Computed values

Task: estimate the vdW-DF2 result for tetragonal MgNNi (P4/mmm).
Answer: volume of the conventional unit cell (3 atoms) 37.18 Å³ and volume per atom 12.39 Å³

Q: What does DFT (r2SCAN) give for monoclinic AlGa2InO6 (C2/c)?
A: The unit cell volume is 440.4 Å³ and the number of atoms in the cell is 40.

Task: estimate the Stillinger-Weber (force field) result for orthorhombic cadmium selenide (Cmc2_1).
Answer: cell volume 221.4 Å³ and number of formula units Z 4

Task: estimate the PET-OMat-S (machine-learned potential) result for FeCoNi (Imm2).
Answer: unit cell volume 66.54 Å³, number of formula units Z 2 and volume per atom 11.09 Å³

Q: What does DFT-PBE give for hexagonal CaHgPbSe3 (P-6)?
A: The cell volume (Z = 1) is 219.8 Å³.

Q: What does r2SCAN+rVV10 give for Ti4CO2 (R-3m)?
A: The volume of the unit cell (hexagonal axes) is 229.9 Å³ and the number of formula units Z is 3.

Task: estimate the r2SCAN+rVV10 result for monoclinic CoHfSi2Zr (C2/m).
Answer: unit cell volume 310.6 Å³ and number of formula units Z 4

Q: What does DFT (r2SCAN) give for La3Rh4Al2 (C2/m)?
A: The unit-cell volume is 382.5 Å³ and the number of atoms in the cell is 18.

Q: What does PET-MAD-S 1.6+D3(BJ) (machine-learned potential) give for orthorhombic AuBaLuS2Te (Cmcm)?
A: The unit cell volume (Z = 4) is 641.5 Å³.

Q: What does SevenNet-0 (machine-learned potential) give for tetragonal Au2Ca2F2SeTe (P4mm)?
A: The volume of the unit cell is 161.7 Å³ and the number of formula units Z is 1.

Task: estimate the hybrid DFT (HSE06) result for CrB-type yttrium monosilicide.
Answer: volume of the unit cell (Z = 4) 172.3 Å³

Task: estimate the DFT (r2SCAN) result for tetragonal AcPd2Si2 (I4/mmm).
Answer: unit cell volume 193.1 Å³, number of atoms in the cell 10 and volume per atom 19.31 Å³

Q: What does DFT (r2SCAN) give for orthorhombic AsNbO5 (Pnma)?
A: The cell volume (Z = 4) is 443.0 Å³.

Task: estimate the SevenNet-0 (machine-learned potential) result for tetragonal GaKTe2 (I4/mcm).
Answer: cell volume (Z = 4) 537.3 Å³

Task: estimate the DFT (r2SCAN) result for AgMgO2 (Cmmm).
Answer: cell volume (16 atoms) 189.0 Å³

Q: What does LDA+SOC give for white tin (tin)?
A: The unit cell volume (4 atoms) is 105.6 Å³ and the volume per atom is 26.39 Å³.

Task: estimate the DFT (r2SCAN) result for cubic AlNb6Sn (Pm-3).
Answer: conventional cell volume (8 atoms) 144.2 Å³ and volume per atom 18.03 Å³

Task: estimate the DFT-PBEsol result for orthorhombic Ga3Mg2Pd (Pmm2).
Answer: unit cell volume (Z = 1) 103.0 Å³ and volume per atom 17.17 Å³

Q: What does DFT (r2SCAN) give for monoclinic MgSe7Y4 (Cm)?
A: The unit cell volume (24 atoms) is 605.3 Å³.

Task: estimate the r2SCAN0+SOC result for rhombohedral Al5As3Ga3Sb5 (R3m).
Answer: conventional cell volume (hexagonal axes) 1265 Å³ and number of atoms in the cell 48

Task: estimate the DFT (r2SCAN) result for cubic BiPtZn (F-43m).
Answer: volume of the conventional unit cell 256.7 Å³ and number of atoms in the cell 12

Q: What does PET-OMat-S (machine-learned potential) give for rhombohedral AgNiPt5 (R3m)?
A: The unit cell volume (hexagonal axes) is 320.3 Å³ and the number of formula units Z is 3.

Task: estimate the DFT-PBE result for hexagonal C2CrFe (P-6m2).
Answer: unit cell volume (Z = 1) 38.57 Å³

Q: What does r2SCAN+rVV10 give for trirutile Al2O6Te?
A: The unit-cell volume (18 atoms) is 171.5 Å³.